When Cu2CdSnTe3S (Cm) (temperature: 300, mass of: S, mass: 127.6) is calculated with Boltzmann equation in r2SCAN+rVV10, with S's mass set to 127.6, the average lattice thermal conductivity at 300 K (BTE, r2SCAN) with the atomic mass of one element changed is 3.98 W/m-K, the largest principal value of the r2SCAN BTE lattice thermal conductivity tensor at 300 K with the mass of one element artificially altered is 4.43 W/m-K, the r2SCAN BTE phonon thermal conductivity κ_ph in the direction of poorest heat conduction at 300 K, with one element assigned a different mass is 3.34 W/m-K, the κ_L,max/κ_L,min at 300 K (r²SCAN, BTE, mass of one element modified) is 1.33, the κ_lat (avg., isotopically pure, 300 K, r2SCAN-BTE, mass of one element modified) is 4.02 W/m-K and the mean relative phonon linewidth at 300 K (BTE, r2SCAN, one element's mass changed) is 2.34 %. We ran Boltzmann equation in r2SCAN, with Lu's mass set to 114.8 on ε-lutetium sesquisulfide (temperature: 300, mass of: Lu, mass: 114.8) and found that its average lattice thermal conductivity at 300 K (BTE, r2SCAN) with the atomic mass of one element changed is 7.08 W/m-K, its largest principal value of the r2SCAN BTE lattice thermal conductivity tensor at 300 K with the mass of one element artificially altered is 8.13 W/m-K, its r2SCAN BTE phonon thermal conductivity κ_ph in the direction of poorest heat conduction at 300 K, with one element assigned a different mass is 6.56 W/m-K, its κ_L,max/κ_L,min at 300 K (r²SCAN, BTE, mass of one element modified) is 1.24, its κ_lat (avg., isotopically pure, 300 K, r2SCAN-BTE, mass of one element modified) is 7.09 W/m-K and its mean relative phonon linewidth at 300 K (BTE, r2SCAN, one element's mass changed) is 1.69 %.